[DFT (r2SCAN)] MnPd2In in Fm-3m, at 10 GPa: net magnetic moment μ = 1.09 μB per atom
[r2SCAN+U+rVV10] monoclinic CoPO4 in Cc: net magnetic moment μ = 0.00 μB per atom
[optB88-vdW+U+SOC] trigonal Fe2YS6 in P-31m: net magnetic moment μ = 0.72 μB per atom
[DFT (r2SCAN)] tetragonal MnSr2O4 in I4/mmm, +2.4% (100) biaxial strain (remark: not the ground state): net magnetic moment μ = 0.43 μB per atom
[DFT (r2SCAN)] rhombohedral Ni5Ba6O15 in R32, -1% (10-10) biaxial strain: net magnetic moment μ = 0.08 μB per atom
[DFT (r2SCAN)] tetragonal RhVHf2 in P4/mmm: net magnetic moment μ = 0.00 μB per atom
[DFT (r2SCAN)] Sc8RuGa2 in C2/m: net magnetic moment μ = 0.27 μB per atom
[DFT (r2SCAN)] forsterite (Mg2SiO4) in Pnma: net magnetic moment μ = 0.00 μB per atom
[r2SCAN+U+rVV10] triclinic TiPb2CsCl8 in P-1: net magnetic moment μ = 0.08 μB per atom
[r2SCAN+rVV10] hexagonal Ni3VP3 in P63/mcm: net magnetic moment μ = 0.00 μB per atom
[r2SCAN+rVV10] monoclinic PuBeCsS3 in P21/m: net magnetic moment μ = 0.83 μB per atom
[r2SCAN+rVV10] RbPN2 in I-42d: net magnetic moment μ = 0.00 μB per atom
[r2SCAN+U] rhombohedral AuFeF6 in R-3: net magnetic moment μ = 0.38 μB per atom
[r2SCAN+rVV10] orthorhombic TiBa2As2 in Ibam: net magnetic moment μ = 0.00 μB per atom
[DFT (r2SCAN)] GdRh2B2C in I4/mmm: net magnetic moment μ = 1.16 μB per atom
[DFT (PBEsol)] hexagonal Co5Cu in P-62m: net magnetic moment μ = 1.33 μB per atom
[r2SCAN+U+rVV10] orthorhombic MnBaO2I in Cmcm: net magnetic moment μ = 0.00 μB per atom
[DFT (r2SCAN)] tetragonal Al2Rh4CrSc in P4/mmm: net magnetic moment μ = 0.00 μB per atom
[DFT (r2SCAN)] RbLiS in P4/nmm: net magnetic moment μ = 0.00 μB per atom
[r2SCAN+rVV10] tetragonal In2BiSe4 in I4/m: net magnetic moment μ = 0.00 μB per atom
[DFT (r2SCAN)] orthorhombic Co4Hf2ScGe4 in Immm: net magnetic moment μ = 0.00 μB per atom
[DFT (PBEsol)] tetragonal CoCuRbTe2 in I-4m2, at the lattice parameters of RbCuMnTe2: net magnetic moment μ = 0.43 μB per atom
[r2SCAN+U+rVV10] trigonal NiS2O6F2 in P-3: net magnetic moment μ = 0.18 μB per atom
[r2SCAN+U] triclinic CrRaP2O7 in P-1: net magnetic moment μ = 0.00 μB per atom